Task: estimate the DFT (PBEsol) result for Co1 Ni3 (P6<sub>3</sub>/mmc).
Answer: unit cell volume 83.23 Å³, number of formula units Z 2 and volume per atom 10.40 Å³

Task: estimate the DFT (r2SCAN) result for Pb7 Sc3 (Cmmm).
Answer: volume of the conventional unit cell 530.3 Å³ and number of atoms in the cell 20

Q: What does DFT (PBEsol) give for Hg1 Mg3 S2 Se2 (P3m1)?
A: The volume of the unit cell (8 atoms) is 200.2 Å³.

Q: What does DFT (r2SCAN) give for As1 Cu1 K5 Sb1 (R3m)?
A: The volume of the conventional unit cell (hexagonal axes) is 799.4 Å³ and the number of atoms in the cell is 24.